Calculated properties

Calculations on Cd2TeS (space group No. 115) with r²SCAN + spin-orbit coupling yield a valence-band split-off energy of 0.52 eV, a magnitude of the valence-band spin splitting of 0.00 meV and a magnitude of the conduction-band spin splitting of 0.00 meV.
With r2SCAN, we obtain for a Co2FeGa(110) slab (space group No. 225) a work function φ of 4.69 eV.
With r²SCAN+rVV10, we obtain for RbRe3Br10 (space group C2/m) an average partial charge on rubidium by Bader partitioning of 0.85 e, an average partial charge on rhenium by Bader partitioning of 1.06 e and an average partial charge on bromine by Bader partitioning of -0.40 e.
Calculations on the (010) surface of TaNiGe (space group Pnma) (3.7 Å film) with LDA yield a work function φ of 4.63 eV.
Calculations on La4IrO7 (space group C2/m) (at 8 GPa) with PBEsol yield a volume of 14.2 Å³/atom.
With r2SCAN, we obtain for GaZrSbO6 (space group P42nm) a largest linear electro-optic coefficient of 0.93 pm/V, a largest product of the cubed refractive index and the Pockels coefficient of 9.20 pm/V and a maximum electro-optic figure of merit n³r/ε (ε along the field) of 0.60 pm/V.
Calculations on CrRu on an a-ZrO2 substrate with r2SCAN (remark: a learned potential made the glass) yield a work function of the metal surface exposed by separating the interface of 4.21 eV and an unrelaxed W_sep of 2.68 J m⁻².
With r²SCAN+rVV10 and r²SCAN, we obtain for beta-zirconium nitride iodide a dimensionless Fröhlich hole–phonon coupling constant of 0.960, a polaron binding energy for holes of 51 meV, an effective mass of the hole polaron of 1.0 mₑ and a mean energy of the longitudinal polar phonons of 53 meV.
Calculations on a Pnma Li3PO4(100)/4H SiC(10-10) stack with r²SCAN+rVV10 yield an ideal work of separation (W_sep) of 1.13 J m⁻², a shortest nearest-neighbour distance across the interface of 1.81 Å and a potential step due to the interface dipole of -1.92 eV.
With r2SCAN, we obtain for YPd3Ge2 (space group C2/m) an average partial charge on yttrium by Bader partitioning of 1.80 e, an average partial charge on palladium by Bader partitioning of -0.56 e and an average partial charge on germanium by Bader partitioning of -0.05 e.
Calculations on the N-terminated MoN(11−20) (δ-MoN type)/Bi(0001) interface with r²SCAN+rVV10 yield a separation work of 0.47 J m⁻², a work of adhesion W_ad (at most 2γ_metal) of 0.47 J m⁻² and an interface spacing of 2.26 Å.
With r²SCAN + spin-orbit coupling, we obtain for K2ZnCl4 (dipotassium tetrachlorozincate) (space group No. 33) a magnitude of the valence-band spin splitting of 0.00 meV and a magnitude of the conduction-band spin splitting of 0.00 meV.
With r2SCAN, we obtain for SrIrSiO6 (space group No. 149) a paramagnetic Curie–Weiss temperature of -366 K.
With r²SCAN+rVV10, we obtain for (N2)(AsF5) (space group P1) an energy above the ground-state hull of 14 meV/atom, a cohesion energy of 3.82 eV atom⁻¹ and a density of 2.52 g cm⁻³.
With r2SCAN, we obtain for ZrCuP (space group No. 129) a ⟨V_Bader⟩(Zr) of 14.7 Å^3, a ⟨V_Bader⟩(Cu) of 11.3 Å^3 and a ⟨V_Bader⟩(P) of 18.6 Å^3.
With PBEsol, we obtain for Cs2Pt3Se4 (space group Fmmm) a low-frequency dielectric constant of 10.6.